{"compound": "hexagonal SnZnCa", "space_group": "P63/mmc, No. 194", "method": "PET-OMAD-S (machine-learned potential)", "volume of the conventional unit cell (Z = 2) [Å³]": 142.5}
{"compound": "millerite (NiS)", "method": "r2SCAN meta-GGA", "volume of the conventional unit cell (hexagonal axes) [Å³]": 249.7, "number of atoms in the cell": 18}
{"compound": "GeSiSe3", "space_group": "C2/m", "method": "HSE06 hybrid DFT", "volume of the conventional unit cell [Å³]": 558.4, "number of formula units Z": 4, "volume per atom [Å³]": 27.92}
{"compound": "rhombohedral AlInO3", "space_group": "R32, No. 155", "method": "RPBE", "volume of the conventional unit cell (hexagonal axes, 30 atoms) [Å³]": 337.8}
{"compound": "tetragonal SnMgNa2S4", "space_group": "I-4, No. 82", "method": "r2SCAN+rVV10", "volume of the conventional unit cell (Z = 2) [Å³]": 397.0}
{"compound": "trigonal K3RbSeSO6", "space_group": "P3m1, No. 156", "method": "r2SCAN+D3(BJ)", "volume of the conventional unit cell (12 atoms) [Å³]": 226.3}
{"compound": "orthorhombic Ti2HfC3", "space_group": "Immm, No. 71", "method": "r2SCAN meta-GGA", "volume of the conventional unit cell (Z = 2) [Å³]": 131.6, "volume per atom [Å³]": 10.97}
{"compound": "half-Heusler PdYSb", "method": "GGA-PBEsol", "volume of the conventional unit cell [Å³]": 276.0, "number of atoms in the cell": 12}
{"compound": "monoclinic IrTiSi2", "space_group": "P21/m, No. 11", "method": "GGA-PBEsol", "volume of the conventional unit cell [Å³]": 111.6, "number of atoms in the cell": 8}
{"compound": "orthorhombic Pb3B3O10N", "space_group": "Pnma, No. 62", "method": "revPBE", "remark": "it relaxed far from the starting structure", "volume of the conventional unit cell [Å³]": 1051, "number of formula units Z": 4, "volume per atom [Å³]": 15.46}
{"compound": "monoclinic CO2Te2F12", "space_group": "C2/m, No. 12", "method": "r2SCAN+rVV10", "volume of the conventional unit cell (34 atoms) [Å³]": 473.6}
{"compound": "brownmillerite AlMnCa2O5", "method": "r2SCAN+U", "volume of the conventional unit cell (36 atoms) [Å³]": 430.6, "volume per atom [Å³]": 11.96}
{"compound": "monoclinic WInCsO4BrCl", "space_group": "C2/m, No. 12", "method": "HSE06 hybrid DFT", "volume of the conventional unit cell (Z = 4) [Å³]": 875.9}
{"compound": "ZrFeSb", "space_group": "P63mc", "method": "r2SCAN meta-GGA", "volume of the conventional unit cell [Å³]": 113.0, "number of formula units Z": 2}
{"compound": "hexagonal WNb2ReSe8", "space_group": "P-6m2, No. 187", "method": "rev-vdW-DF2", "volume of the conventional unit cell (12 atoms) [Å³]": 252.9}
{"compound": "orthorhombic ordered AuAl0.5Ga0.5Se2", "space_group": "I222, No. 23", "method": "BEEF-vdW", "remark": "doubtful: it relaxed to a cell whose proportions differ from the given one's by over 8%", "volume of the conventional unit cell [Å³]": 453.1, "number of atoms in the cell": 16, "volume per atom [Å³]": 28.32}
{"compound": "triclinic ordered GeSe0.25S0.75", "space_group": "P-1, No. 2", "method": "r2SCAN meta-GGA", "volume of the conventional unit cell [Å³]": 365.1, "number of atoms in the cell": 16}
{"compound": "AgRhS2", "space_group": "P21/m", "method": "r2SCAN+D4", "volume of the conventional unit cell [Å³]": 152.6, "number of atoms in the cell": 8}
{"compound": "monoclinic Bi2Al2Ga3Sb3", "space_group": "C2, No. 5", "method": "r2SCAN+D4", "volume of the conventional unit cell (20 atoms) [Å³]": 597.2}
{"compound": "tetragonal Cu3Pd4Ta", "space_group": "I4/mmm, No. 139", "method": "r2SCAN meta-GGA", "volume of the conventional unit cell [Å³]": 223.5, "number of atoms in the cell": 16}
{"compound": "BaSn2", "space_group": "Imma", "method": "r2SCAN meta-GGA", "volume of the conventional unit cell [Å³]": 410.2, "number of formula units Z": 4, "volume per atom [Å³]": 34.18}
{"compound": "tetragonal AuKRb2O", "space_group": "P4/mmm, No. 123", "method": "MACE-MPA-0 (machine-learned potential)", "volume of the conventional unit cell (Z = 1) [Å³]": 162.8}
{"compound": "triclinic V2CuO6", "space_group": "P-1, No. 2", "method": "r2SCANh", "volume of the conventional unit cell [Å³]": 110.5, "number of atoms in the cell": 9, "volume per atom [Å³]": 12.28}
{"compound": "ZrZnCu", "space_group": "P-6m2", "method": "GGA-PBEsol", "volume of the conventional unit cell [Å³]": 46.29, "number of formula units Z": 1}